According to r²SCAN+rVV10, Ir2SnSe5 (space group P2/m) has a magnetic moment of 0.00 μB/formula unit.
According to rev-vdW-DF2, Cs2CdSe2 (space group Ibam) has a magnetic moment of 0.00 μB/formula unit.
At the GGA-PBEsol level, Ga2AgTi7 (space group P4/mmm) shows a magnetic moment of 0.00 μB per formula unit.
According to PBE0, ZrLaSbO6 (space group P312) has a net moment of 0.00 μB/formula unit.
At the GGA-PBEsol level, GaNi2Mn (space group P4/mmm) (remark: not the ground state) shows a total magnetic moment of 0.00 μB per formula unit.
According to r²SCAN+rVV10, MgZn3Te4 (space group P-43m) has a net magnetisation per formula unit of 0.00 μ_B.
At the r²SCAN level, Ni14CrSi (space group P4/mmm) shows a magnetic moment per formula unit of 4.87 μB.
According to r²SCAN, BaMg2Sb2 (space group Pnma) has a net moment per formula unit of 0.00 μB.
According to GGA-PBEsol, LiCo2P2 (space group I4/mmm) has a magnetic moment of 0.00 μB per formula unit.
At the r²SCAN level, Pt2Co5Mn (space group I4/mmm) (remark: another spin order may be lower) shows a total spin moment of 14.17 μB per formula unit.
At the GGA-PBE level, NaB2 (space group P6/mmm) shows a magnetic moment of 0.00 μB per formula unit.
At the r²SCAN level, CoFeSi (space group Immm) shows a total magnetic moment of 3.01 μB/formula unit.
At the r²SCAN level, Al3Co2Ce (space group P6/mmm) (remark: doubtful; another spin order may be lower) shows a total spin moment of 1.41 μB per formula unit.
According to LAK, KTlMnSnI6 (space group R3) (remark: another spin order may be lower) has a total magnetic moment of 5.0 μB per formula unit.
According to GGA-PBE, Y2MgGeO6 (space group P21/c) has a magnetic moment of 0.00 μB per formula unit.
At the r²SCAN level, CoCeSiH (space group P4/nmm) shows a magnetic moment per formula unit of 0.00 μB.